r2SCAN (on a learned potential's structures, which DFT didn't relax again where its forces were small, with any size correction from that potential's own relaxations) gives neodymium titanium oxide (Nd2Ti3O9) in P-3c1 (ion: Cu, by: interstitial, directions: 1) a copper interstitial migration energy along the most favorable pathway of 4.10 eV.
r2SCAN (on a learned potential's structures, which DFT didn't relax again where its forces were small, with any size correction from that potential's own relaxations) predicts that Ca4Hf3TiO12 in R-3 (ion: Cu, by: interstitial, directions: 1) has a copper interstitial migration energy along the most favorable pathway of 1.98 eV.